First-principles data

formula & symmetry & theory & result \\
\hline
PtNiS4 & P2/m & PBEsol+DMFT & electronic heat capacity coefficient γ 5.214 mJ/(mol K²) \\
Sr$_{3}$Al$_{8}$ & Immm, #71 & r2SCAN & energy above hull 19 meV/atom; cohesive energy 3.36 eV/atom; states at Fermi level 0.41 per eV per atom; unenhanced Sommerfeld coefficient 10.8 mJ/(mol K²); density 2.90 g/cm³ \\
Ti$_{2}$Co$_{2}$RhIrSi$_{2}$ & P$\bar{4}$m2, #115 & r2SCAN & energy above hull 44 meV/atom; cohesive energy 5.88 eV/atom; states at Fermi level 0.03 per eV per atom; unenhanced Sommerfeld coefficient 0.64 mJ/(mol K²); density 9.04 g/cm³; formation energy with spin-orbit coupling -0.783 eV/atom \\
Sr$_{2}$MgIr$_{4}$Ge$_{3}$ & P$\bar{4}$m2, #115 & r2SCAN & energy above hull 11 meV/atom; cohesive energy 5.18 eV/atom; states at Fermi level 0.35 per eV per atom; unenhanced Sommerfeld coefficient 8.2 mJ/(mol K²); density 10.39 g/cm³; formation energy with spin-orbit coupling -0.613 eV/atom \\
NiAgCu$_{6}$ & Pmm2, #25 & PBEsol+DMFT & electronic heat capacity coefficient γ 10.112 mJ/(mol K²) \\
Rh2FeSn & I4/mmm & r2SCAN & energy above hull 0.0 meV/atom; cohesive energy 5.09 eV/atom; states at Fermi level 0.26 per eV per atom; unenhanced Sommerfeld coefficient 2.44 mJ/(mol K²); density 10.57 g/cm³; formation energy with spin-orbit coupling -0.379 eV/atom \\
Co$_{2}$Pt$_{7}$ & Fmmm, #69 & r2SCAN & energy above hull 0.0 meV/atom; cohesive energy 5.59 eV/atom; states at Fermi level 0.80 per eV per atom; unenhanced Sommerfeld coefficient 16.92 mJ/(mol K²); density 18.84 g/cm³; formation energy with spin-orbit coupling -0.106 eV/atom \\
LaMg$_{2}$Ga$_{4}$ & Immm, #71 & r2SCAN & energy above hull 11 meV/atom; cohesive energy 3.12 eV/atom; states at Fermi level 0.39 per eV per atom; unenhanced Sommerfeld coefficient 6.37 mJ/(mol K²); density 5.06 g/cm³ \\